Calculated properties

We ran isotropic Eliashberg theory in r2SCAN on Ru2B (space group P63/mmc) (spin-orbit: if heavy) and found that its superconducting Tc within the isotropic approximation to Eliashberg theory is 0.0 K.
When Ca3AlGeTe2 (space group R3m) (spin-orbit: if heavy) is calculated with Eliashberg theory (on r2SCAN's linear response, with PBEsol's spin-orbit correction), the superconducting Tc within the isotropic approximation to Eliashberg theory is 0.2 K, the superconducting transition temperature from anisotropic Eliashberg theory in r2SCAN, including any correction for spin-orbit coupling is 0.2 K, the λ is 0.38, the ω_log (r2SCAN, with any SOC correction) is 14.0 meV, the linear specific heat coefficient γel (r2SCAN, incl. any SOC correction) is 3.87 mJ/(mol K²) and the r2SCAN London penetration depth λL in the clean limit, including any SOC correction is 135 nm.